DFT results

## (112)-oriented tetragonal Sr2MgAu4Al3 surface (P-4m2, No. 115), top layer Al, then Au
r2SCAN results
work function: 3.53 eV